B5N4P in I-4 by PET-OMat-S (machine-learned potential) -> c44 331.8 GPa, isotropic Poisson ratio (VRH) 0.131, Vickers hardness (empirical model) 42.90 GPa, aggregate compressional wave velocity V_P 14.16 km/s, isotropic aggregate V_S 9.228 km/s, Debye temperature from elastic wave velocities 1573 K
ErTl2RbBr6 in R3 by r²SCAN+rVV10 -> energy spacing of the two uppermost valence bands 0.14 eV
NbSb3O8 in Pc by r2SCAN -> formation energy from the elements -1.90 eV per atom
TiZrN2 in P4/mmm, zirconium 3d core state, reference: zirconium, in space group 194 by r2SCAN -> core-level binding energy referenced to the Fermi level 179.49 eV, ΔBE 0.69 eV, core-level binding energy shift due to initial-state effects 0.34 eV, relaxation contribution to the binding energy shift 0.35 eV
BSe, isolated sheet by r²SCAN+D3(BJ) -> theoretical energy gap 2.99 eV
KGeVTe3 in P21/m by r²SCAN+rVV10 -> K-site V_zz -1.08 ×10²¹ V/m², EFG asymmetry parameter η at the K site 0.16, unsigned quadrupole coupling constant (QCC) of K 1.57 MHz, highest zero-field quadrupole resonance frequency of the K nuclei 0.791 MHz, Ge-site V_zz -7.28 ×10²¹ V/m², EFG asymmetry parameter η at the Ge site 0.14
NaZnF4 in P21/c by r2SCAN -> spin splitting between the valence band edges 0.03 eV, energy separation between the spin-up and spin-down conduction band minima 6.43 eV
InHf3 in Pm-3n, pressurized to 6 GPa by SG4 -> atomic volume 20.1 Å^3/atom